antiperovskite Mn4N (Pm-3m), N 1s core level, reference: TiN, in space group 225 by r2SCAN => binding energy below the Fermi energy 397.77 eV, core-level ΔE$_b$ 0.60 eV, initial-state CLS 0.62 eV, screening contribution to the core-level shift -0.03 eV
half-Heusler TaPtGa, [110] axis strained by +2%, remaining dimensions unchanged by PBEsol => elastic strain energy 6.157 meV per atom, uniaxial normal stress (compression negative) 5.981 GPa
zircon-type HoAsO$_4$, molybdenum dopant on an arsenic site (Mo$_\text{As}$), growth conditions giving the lowest defect formation energy by r²SCAN with HSE06 band edges => formation energy (charge +1, Fermi level at VBM) -3.39 eV, formation energy (charge 0, Fermi level at VBM) 0.88 eV, formation energy (charge -1, Fermi level at VBM) 5.66 eV, formation energy (charge -2, Fermi level at VBM) 10.95 eV, formation energy (charge -3, Fermi level at VBM) 16.76 eV
Ge$_{40}$Te$_{37}$Se$_{23}$ glass (at.%) by r²SCAN+rVV10 (remark: a learned potential made the glass) => harmonic specific heat at 100 K 0.198 kJ/(kg K), harmonic specific heat at 150 K 0.229 kJ/(kg K), harmonic specific heat at 200 K 0.243 kJ/(kg K), harmonic specific heat at 250 K 0.250 kJ/(kg K), harmonic specific heat at 300 K 0.254 kJ/(kg K), harmonic specific heat at 400 K 0.258 kJ/(kg K)
Pd$_5$CuAs (palladium copper arsenide) (P4/mmm, tetragonal) by r2SCAN => reflectivity (450 nm) 56 %, reflectivity (550 nm) 55 %, reflectivity (633 nm) 55 %, reflectivity (650 nm) 56 %
H$_4$NCl (P$\bar{4}$3m, cubic) by r2SCAN => polycrystalline shear modulus in the Voigt-Reuss-Hill approximation 14.78 GPa, Hill Young's modulus E$_H$ 37.50 GPa, elastic stiffness constant C$_{11}$ 48.14 GPa, elastic stiffness constant C$_{12}$ 16.46 GPa, elastic stiffness constant C$_{44}$ 14.11 GPa, Hill-averaged Poisson ratio 0.269
Sr$_2$NiZnN (strontium nickel zinc nitride) (P4/mmm, tetragonal) by r2SCAN => Ni–N nearest-neighbor distance 1.80 Å, Sr–N nearest-neighbor distance 2.70 Å, Sr–Zn nearest-neighbor distance 3.25 Å
VZnGa2 (P4/mmm) by r2SCAN => DOS near E$_F$ (about ±0.2 eV) 0.508 states/eV per atom, mean Fermi speed 4.385 10⁵ m/s, spin polarisation in the vicinity of the Fermi level 43.83 %, largest on-site spin moment 1.267 μB, intraband plasma frequency ω$_p$ (isotropic average) 5.184 eV, in-plane Drude plasma frequency 5.019 eV
chalcopyrite CuAlS$_2$, neutral copper vacancy defect (v$_\text{Cu}$), Cu-rich regime by r2SCAN => E$_f$ (unrelaxed) 0.89 eV
Heusler TiNi$_2$In by AM05 => lowest ω$_{opt}$(Γ) (< 0 if imaginary) 127.2 cm⁻¹
Mn-Al compound MnAl$_{12}$ (Im$\bar{3}$, cubic), -0.75% uniaxial deformation along [111] by MACE-MPA-0 (machine-learned potential) => elastic strain energy 0.341 meV per atom, uniaxial normal stress (compression negative) -0.934 GPa
Cd$_2$OS (Cmc2$_1$, orthorhombic) by HSE06 => theoretical band gap E$_g$ 1.07 eV
Zr-Ti-Au compound Zr$_2$TiAu (P4/mmm, tetragonal), biaxially strained by -0.8% in the (100) plane by HSE06 => V/N 19.8 Å³ per atom
orthorhombic Zr$_3$N$_4$, nitrogen vacancy defect (v$_\text{N}$), 4c position, (x, y, z) = (0.01, 0.25, 0.77) by r²SCAN with HSE06 band edges (remark: further charges may be stable) => number of unpaired electrons (q = +3) 0.00, number of unpaired electrons (q = +2) 1, number of unpaired electrons (q = +1) 0.00
Sc$_9$Sb$_3$N$_8$ (P$\bar{3}$m1, trigonal) by PBEsol => density 5.28 g/cm^3, signed distance to the hull of all other phases (positive above) 37 meV per atom, density of states at the Fermi energy 0.14 per eV per atom
BaMo$_2$O$_5$F$_4$ (P2$_1$, monoclinic), (001) slab by r²SCAN+rVV10 => surface ionisation energy I at the semilocal level 8.49 eV, surface electron affinity (semilocal DFT) 6.22 eV